Compound	Symmetry	Case	Method	Remark	Result
scheelite HfGeO4	-	F replacing O	r²SCAN with HSE06 band edges	-	zero phonon line (hole capture at charge -1) 4.46 eV; relaxation energy (hole capture at charge -1) 1.34 eV; mean phonon energy (hole capture at charge -1) 69 meV; lower bound on the Huang Rhys factor (hole capture at charge -1) 19.4; classical barrier to nonradiative capture (hole capture at charge -1) 1.83 eV; emission peak if radiative (hole capture at charge -1) 3.13 eV
rhombohedral Sr4Se3S	No. 166	vacant Se site, 6c site (0, 0, 0.25)	r²SCAN+rVV10 with HSE06 band edges	further charges may be stable	zero phonon line (electron capture at charge +2) 1.73 eV; relaxation energy (electron capture at charge +2) 0.50 eV; mean phonon energy (electron capture at charge +2) 19 meV; lower bound on the Huang Rhys factor (electron capture at charge +2) 26.2; classical barrier to nonradiative capture (electron capture at charge +2) 0.76 eV; emission peak if radiative (electron capture at charge +2) 1.23 eV
monoclinic NbLi3O4	No. 13	vacant Li site, crystallographic site 2f, (x, y, z) = (0.5, 0.87, 0.25)	r²SCAN with HSE06 band edges	further charges may be stable	zero phonon line (electron capture at charge 0) 4.41 eV; relaxation energy (electron capture at charge 0) 1.63 eV; mean phonon energy (electron capture at charge 0) 60 meV; lower bound on the Huang Rhys factor (electron capture at charge 0) 27.3; classical barrier to nonradiative capture (electron capture at charge 0) 1.18 eV; emission peak if radiative (electron capture at charge 0) 2.78 eV
benitoite-type BaSi4O9	-	Al replacing Si, Wyckoff position 2c at (1/3, 2/3, 0)	r²SCAN with HSE06 band edges	further charges may be stable	zero phonon line (electron capture at charge 0) 4.70 eV; relaxation energy (electron capture at charge 0) 1.28 eV; mean phonon energy (electron capture at charge 0) 85 meV; lower bound on the Huang Rhys factor (electron capture at charge 0) 15.1; classical barrier to nonradiative capture (electron capture at charge 0) 2.28 eV; emission peak if radiative (electron capture at charge 0) 3.42 eV
chalcopyrite CuGaSe2	I-42d	Cu on Ga's site	DFT-HSE06	further charges may be stable	zero phonon line (hole capture at charge -2) 0.80 eV; relaxation energy (hole capture at charge -2) 0.08 eV; emission peak if radiative (hole capture at charge -2) 0.73 eV; emission width at 300 K (hole capture at charge -2) 0.15 eV
monoclinic HfO2	-	B replacing Hf	r²SCAN with HSE06 band edges	-	zero phonon line (electron capture at charge 0) 4.55 eV; relaxation energy (electron capture at charge 0) 1.27 eV; mean phonon energy (electron capture at charge 0) 59 meV; lower bound on the Huang Rhys factor (electron capture at charge 0) 21.5; classical barrier to nonradiative capture (electron capture at charge 0) 2.12 eV; emission peak if radiative (electron capture at charge 0) 3.28 eV
YCuTeS	P21/c	interstitial H	r²SCAN with HSE06 band edges	-	zero phonon line (hole capture at charge -1) 0.60 eV; relaxation energy (hole capture at charge -1) 0.25 eV; classical barrier to nonradiative capture (hole capture at charge -1) 0.13 eV; emission peak if radiative (hole capture at charge -1) 0.35 eV
perovskite YGaO3	Pnma	Y vacancy	r²SCAN with HSE06 band edges	-	zero phonon line (electron capture at charge -2) 3.72 eV; relaxation energy (electron capture at charge -2) 1.16 eV; mean phonon energy (electron capture at charge -2) 53 meV; lower bound on the Huang Rhys factor (electron capture at charge -2) 22.0; classical barrier to nonradiative capture (electron capture at charge -2) 1.41 eV; emission peak if radiative (electron capture at charge -2) 2.56 eV
hexagonal CuLa3GeS7	No. 173	Zr replacing La	r²SCAN with HSE06 band edges	further charges may be stable	zero phonon line (hole capture at charge 0) 1.99 eV; relaxation energy (hole capture at charge 0) 0.35 eV; mean phonon energy (hole capture at charge 0) 25 meV; lower bound on the Huang Rhys factor (hole capture at charge 0) 13.7; classical barrier to nonradiative capture (hole capture at charge 0) 1.95 eV; emission peak if radiative (hole capture at charge 0) 1.65 eV
AcScF6	R-3	interstitial F	r²SCAN with HSE06 band edges	-	zero phonon line (electron capture at charge 0) 6.70 eV; relaxation energy (electron capture at charge 0) 3.21 eV; mean phonon energy (electron capture at charge 0) 51 meV; emission peak if radiative (electron capture at charge 0) 3.49 eV; emission width at 300 K (electron capture at charge 0) 1.10 eV
Pb2ZrTiO6	R3m	interstitial W	DD-RSH-CAM	further charges may be stable	zero phonon line (hole capture at charge +5) 2.24 eV; mean phonon energy (hole capture at charge +5) 74 meV; emission width at 300 K (hole capture at charge +5) 0.54 eV
rhombohedral Rb2CdSe2O6	No. 166	Cl replacing O	r²SCAN with HSE06 band edges	-	zero phonon line (electron capture at charge +1) 2.98 eV; relaxation energy (electron capture at charge +1) 1.44 eV; mean phonon energy (electron capture at charge +1) 55 meV; lower bound on the Huang Rhys factor (electron capture at charge +1) 26.4; classical barrier to nonradiative capture (electron capture at charge +1) 0.41 eV; emission peak if radiative (electron capture at charge +1) 1.54 eV
orthorhombic Ba2SiO4	No. 62	Ni replacing Si	r²SCAN with HSE06 band edges	-	zero phonon line (hole capture at charge -2) 3.91 eV; relaxation energy (hole capture at charge -2) 1.18 eV; mean phonon energy (hole capture at charge -2) 54 meV; lower bound on the Huang Rhys factor (hole capture at charge -2) 22.0; classical barrier to nonradiative capture (hole capture at charge -2) 1.58 eV; emission peak if radiative (hole capture at charge -2) 2.73 eV
tetragonal LaOF	No. 129	N replacing O	r²SCAN with HSE06 band edges	-	zero phonon line (electron capture at charge 0) 4.17 eV; relaxation energy (electron capture at charge 0) 1.12 eV; mean phonon energy (electron capture at charge 0) 42 meV; lower bound on the Huang Rhys factor (electron capture at charge 0) 26.5; emission peak if radiative (electron capture at charge 0) 3.06 eV
Ga7AlO12	P-1	Mg on Ga's site, site 2i at 0.28 0.04 0.04	r²SCAN with HSE06 band edges	further charges may be stable	zero phonon line (electron capture at charge 0) 3.08 eV; relaxation energy (electron capture at charge 0) 1.16 eV; mean phonon energy (electron capture at charge 0) 57 meV; lower bound on the Huang Rhys factor (electron capture at charge 0) 20.2; classical barrier to nonradiative capture (electron capture at charge 0) 0.80 eV; emission peak if radiative (electron capture at charge 0) 1.92 eV
rhombohedral Hf7Ca2O16	No. 148	O interstitial	r²SCAN with HSE06 band edges	-	zero phonon line (electron capture at charge +1) 5.15 eV; relaxation energy (electron capture at charge +1) 1.28 eV; mean phonon energy (electron capture at charge +1) 83 meV; lower bound on the Huang Rhys factor (electron capture at charge +1) 15.4; classical barrier to nonradiative capture (electron capture at charge +1) 2.93 eV; emission peak if radiative (electron capture at charge +1) 3.87 eV